First-principles data

We ran r2SCAN meta-GGA on orthorhombic Ag2La5Rh in Pnma and found that its EFG tensor eigenvalue V_zz for Rh is -11.0 ×10²¹ V/m², its η of the EFG at Rh is 0.49, its EFG tensor eigenvalue V_zz for Ag is 3.79 ×10²¹ V/m² and its η of the EFG at Ag is 0.80.
When NaCa2PuBr8 in P2/m is calculated with r²SCAN+U, the energy separation between the spin-up and spin-down valence band maxima is 0.56 eV and the opposite-spin conduction band edge above the CBM is 1.72 eV.
When triclinic Ce3ErEuN5 in P-1 is calculated with r2SCAN meta-GGA (remark: 4f moments left out; the magnetic order is undecided), the magnetic moment is 0.00 Bohr magnetons per atom.
When Ca2SnSe2S in Imm2 (+1.5% biaxial strain in the (001) plane) is calculated with r2SCAN meta-GGA, the maximum first-shell Sn–neighbour separation r_max is 3.036 Å and the strain perpendicular to the (001) plane is -0.958 %.
We ran r²SCANh on monoclinic C15OSi16 in Pm and found that its V/N is 10.4 Å³ per atom.
When tsumgallite (GaHO2) (at 300 K) is calculated with r2SCAN meta-GGA, the frequency at 50% cumulative lattice thermal conductivity is 88 cm^-1 and the frequency at 90% cumulative lattice thermal conductivity is 251 cm^-1.
We ran r²SCAN+U on a random mixed crystal of LuNi0.375V0.625O3 in Pnma and found that its E_f is -3.04 eV atom⁻¹.
When wurtz-stannite Cu2CdSiS4(010) grown on fergusonite GdNbO4(110) is calculated with r²SCAN+rVV10, the work of separation (WoS) is 0.67 J m-2, the d_min (film–substrate) is 1.99 Å and the interface dipole is 1.60 eV.
When triclinic C18H22N4O6 in P-1 is calculated with r²SCAN+rVV10, the ratio of bulk to shear moduli (K/G) is 2.44, the speed of sound (longitudinal) is 3.93 km s⁻¹, the S-wave velocity V_S is 2.02 km s⁻¹, the average speed of sound is 2.27 km s⁻¹, the T_D is 329 K and the κ_min is 1.1 W/(m K).
When the (110) face of tetragonal AlNaSe2 in I-42d (11.7 Å film) is calculated with PBEsol+D3, the surface EA is 2.78 eV.
When N on O's site in Sr2InTaO6 in P21/c (site 4e at 0.26 0.71 0.04) is calculated with r²SCAN with HSE06 band edges, the number of unpaired electrons in the +3 charge state is 0.00, the number of unpaired electrons in the +2 charge state is 1, the number of unpaired electrons in the 0 charge state is 1 and the number of unpaired electrons in the -1 charge state is 0.00.
We ran r²SCAN+U on Fe4(P4O13)(PO4)(P2O7) in P-1 and found that its nearest-neighbour bond length d(P–O) is 1.48 Å and its nearest-neighbour bond length d(Fe–O) is 1.90 Å.